compound, symmetry, functional, remark, result
MgTaRu2, Fm-3m, r²SCAN, -, volume of the conventional unit cell 240.6 Å³; number of atoms in the cell 16
SrNi2Si2, I4/mmm, MACE-MPA-0 (machine-learned potential), -, volume of the conventional unit cell (10 atoms) 169.4 Å³
BaCuSn3, I4mm, PBEsol, -, volume of the conventional unit cell (10 atoms) 260.2 Å³
HfV3N2, Amm2, r2SCAN+rVV10, -, volume of the conventional unit cell (12 atoms) 139.7 Å³
Li4CaF6, P4/mmm, r²SCAN, -, volume of the conventional unit cell 107.1 Å³; number of atoms in the cell 11; volume per atom 9.740 Å³
Hg4Zn4S7Se, P3m1, PET-OMat-S (machine-learned potential), -, volume of the conventional unit cell (16 atoms) 381.4 Å³; volume per atom 23.84 Å³
MgPd4Zn2Ga, P4/mmm, BLYP, -, volume of the conventional unit cell 126.0 Å³; number of formula units Z 1; volume per atom 15.75 Å³
Y4Te3Se3S, C2, r²SCAN, -, volume of the conventional unit cell (22 atoms) 650.7 Å³
In5N3As2, R3m, r²SCAN, -, "volume of the conventional unit cell (hexagonal axes, Z = 3) 604.2 Å³"
ZrTi3S6, P-31c, r²SCAN, -, volume of the conventional unit cell 380.8 Å³; number of formula units Z 2
Hf3TiO8, C222, r²SCAN, -, volume of the conventional unit cell (24 atoms) 317.5 Å³
In2NP, P-6m2, r2SCAN+D3(BJ), -, volume of the conventional unit cell 83.95 Å³; number of formula units Z 1
CdHgTe2, Pmc2_1, PBEsol, -, volume of the conventional unit cell 275.2 Å³; number of formula units Z 2; volume per atom 34.40 Å³
CaAcGe3, Cmcm, r²SCAN, -, volume of the conventional unit cell (Z = 4) 513.6 Å³; volume per atom 25.68 Å³
double perovskite Ca2GaTaO6, -, HSE06, -, volume of the conventional unit cell 229.4 Å³; number of atoms in the cell 20; volume per atom 11.47 Å³
Be2Zn3S3Te2, R3m, HSE06, -, volume of the conventional unit cell (hexagonal axes) 632.1 Å³; number of atoms in the cell 30; volume per atom 21.07 Å³
Sc2YAl3N6, P3m1, r2SCAN+rVV10, -, volume of the conventional unit cell 123.4 Å³; number of formula units Z 1
GaAlB2N4, Amm2, PBEsol, -, volume of the conventional unit cell (16 atoms) 131.3 Å³; volume per atom 8.207 Å³
YMn2Sn2, I4/mmm, r²SCAN, not the ground state, volume of the conventional unit cell 225.5 Å³; number of formula units Z 2
Ba21OSe6S8F12, P-31m, r²SCAN, -, volume of the conventional unit cell 1361 Å³; number of formula units Z 1
hcp Ru, P63/mmc, GFN1-xTB (tight binding), -, volume of the conventional unit cell 28.14 Å³; number of atoms in the cell 2
Mg5CuO6, P2/m, MACE-MPA-0 (machine-learned potential), -, volume of the conventional unit cell 116.7 Å³; number of atoms in the cell 12
Mo3SiC4, P-43m, PBEsol, -, volume of the conventional unit cell 96.28 Å³; number of formula units Z 1
Cu2HgSiO4, Pmn21, optB88-vdW, -, volume of the conventional unit cell 196.8 Å³; number of atoms in the cell 16